Computed values

r2SCAN+rVV10 shifted to the HSE06 gap predicts that CsNaAsCl6 (P312, trigonal) has a long-wavelength index of refraction of 1.81, an ion-clamped dielectric constant of 3.26, a real part of the complex refractive index at 589 nm of 1.94, a birefringence in the long-wavelength limit of 0.034, a birefringence (λ = 589 nm) of 0.101 and an E_onset (direct absorption, α = 1/μm) of 1.05 eV.

r²SCAN predicts that ScZr2Ga (P4/mmm) has a mean Bader atomic volume of scandium of 12.9 Å^3, a mean Bader atomic volume of zirconium of 21.0 Å^3 and a mean Bader atomic volume of gallium of 26.9 Å^3.

PET-OMat-S (machine-learned potential) predicts that CrWNi10 (Cm, monoclinic) has a frequency of the lowest Γ-point optical mode (negative values denote imaginary frequencies) of 90.01 cm-1.

r²SCAN gives ScTiRu4Al4 (Cmmm, orthorhombic) a density of 6.97 g cm⁻³, an energy above the lowest-energy combination of other phases of 14 meV per atom, an atomization energy per atom of 5.59 eV atom⁻¹ and a total DOS at the Fermi energy of 0.37 per eV per atom.

RPA, on RPBE's structures gives a (111)-oriented Cu3Au-type ZrPt3 surface (sites: 2) a CO adsorption energy E_ads calculated within the random-phase approximation (RPA) of -1.17 eV.

r²SCAN predicts that a (010)-oriented Mn2Co3Al surface (Cmmm, orthorhombic) has an E_surf of 2.31 J m⁻².

r²SCAN predicts that Zn3HgSSe2Te (Pmm2, orthorhombic) has a volume of 24.9 Å^3/atom.

r²SCAN predicts that Y2Nb2GeSi (P4mm) has a Ge quadrupolar coupling constant CQ (absolute value) of 1.22 MHz, a highest nuclear quadrupole resonance frequency of germanium of 0.203 MHz, a zz component of the Si electric-field-gradient tensor in its principal axis system of -0.29 ×10²¹ V/m² and a Si quadrupolar asymmetry parameter ηQ of 0.00.

r²SCAN predicts that MoMnRhGe (F-43m) has an absorptive part of the interband relative permittivity at 3 eV of 30 and an absorptive part of the interband relative permittivity at 5 eV of 11.

r²SCAN gives Ti2Al (P63/mmc, hexagonal) a bulk resistivity times mean free path along the axis where the product is largest of 15.5 ×10⁻¹⁶ Ω m².

r2SCAN+rVV10 predicts that C10H12MnO4P (P-1) has a mn* at 17° to the bc-plane normal of 8.6 m_0, an electron effective mass along a direction 10° from [1−1−1] of 18 m_0 and an electron effective mass along a direction 3° from [01−1] of 25 m_0.

r²SCAN predicts that Sc4HfAu5 (P4/mmm, tetragonal) has a D(EF) of 0.64 per eV per atom.

r²SCAN gives Ba3Pd8Pt (R-3m) a density of states at the Fermi energy including spin-orbit interaction of 0.80 per eV per atom.

r2SCAN+rVV10 with HSE06 band edges predicts that Ba2ZnAs2(110) on MgF2(110) has a valence band lineup (Ba2ZnAs2 measured from MgF2) of 8.09 eV and a conduction band lineup (Ba2ZnAs2 measured from MgF2) of -0.426 eV.

r²SCAN predicts that K2MnCr2S6 (C2/m, monoclinic) has a ΘCW of 212 K.

r2SCAN+rVV10 with HSE06 band edges predicts that a lithium vacancy in LiNbCl6 (R-3, rhombohedral) (remark: The perfect crystal gains by a distortion that a defect or a carrier set off in another calculation, so it is probably unstable at 0 K, and these numbers are for the undistorted form) has a (+/0) charge transition level above the VBM of 0.72 eV, a (+/0) charge transition level below the CBM of 2.41 eV, a (0/−) charge transition level above the VBM of 0.92 eV and a (0/−) charge transition level below the CBM of 2.21 eV.

r2SCAN+U shifted to the HSE06 gap gives AuCr3O8 (C2/m, monoclinic) a refractive index at 589 nm at 32° to the c axis of 2.50, a RI (λ = 589 nm, close to the ac-plane normal) of 2.63 and a refractive index n at 42° from [100] (λ = 589 nm) of 3.26.

r²SCAN predicts that Hf2PtS4Se2 (C2/m) (remark: doubtful: it includes the strain energy of another functional's geometry) has a formation energy per atom of -1.29 eV atom⁻¹.

r²SCAN gives Cu4Au2Zn (I4/mmm) an Au–Zn nearest-neighbor distance of 2.60 Å and a distance between nearest copper atoms of 2.60 Å.

r²SCAN predicts that AgCrS2 (R-3m, rhombohedral) has an effective mass of electrons in the (001) plane of 0.64 m_0 and an electron m* (∥ c) of 0.65 m_0.

PBEsol, for the best-conducting or the mean polarisation gives La4GeTe3 (Cmmm, orthorhombic) (wavelength: 633, thickness: 10) (remark: above a zero of ε1 at 1.02 eV that is too damped to count) a lowest plasmon excitation energy (polarization-averaged or polarized along the best-conducting direction) of 13.01 eV.

r²SCAN gives Pd7Cu4Ag (C2/m, monoclinic) a theoretical E_gap of 0.00 eV.

LDA (VWN) gives α-SnSe (Pnma) (+2.4% shear strain between [100] and [010]) a CBM effective mass of 0.17 m_0.

r2SCAN+rVV10 predicts that Li3Ho2YTe6 (C2/m, monoclinic) has a me*[100] of 0.36 m_0, an electron effective mass along b of 0.37 m_0 and an effective mass of electrons along the ab-plane normal of 0.49 m_0.